At the r2SCAN meta-GGA level, a Ba9 In4(001) slab [No. 87] (Ba9 In4 termination above Ba9 In4) shows an outer atoms move out from slab middle (In) of -0.20 Å.
According to r2SCAN meta-GGA, a Fe1 Ge1 Nb1(120) slab [No. 38] (a half layer of Fe termination above Nb) has an outer atoms move out from slab middle (Fe) of -0.27 Å.
At the r2SCAN meta-GGA level, the (101) surface of BaCuSF [P4/nmm] (ending in S over CuF) shows an outer atoms move out from slab middle (S) of -0.18 Å.
At the r2SCAN meta-GGA level, an As4 Sc5 Te1(001) slab [No. 71] (a half layer of ScTe termination above As) shows an outer atoms move out from slab middle (Sc) of -0.44 Å and an outer atoms move out from slab middle (Te) of 0.22 Å.
At the r2SCAN meta-GGA level, a Sn1 Ta3(110) slab [No. 223] (a half layer of Sn termination above Ta) shows an outer atoms move out from slab middle (Sn) of -0.02 Å.
According to r2SCAN meta-GGA, a Na2SO4-V(010) slab (2 O termination above Na) has an outer atoms move out from slab middle (O) of 0.01 Å.
At the r2SCAN meta-GGA level, a F3 Rh1(10-10) slab [No. 167] (F3 Rh1 termination above F3 Rh1) shows an outer atoms move out from slab middle (Rh) of -0.09 Å.
At the r2SCAN meta-GGA level, an Al4 Ge2 La2 Ni1(103) slab [No. 139] (La termination above Al) shows an outer atoms move out from slab middle (La) of -0.08 Å.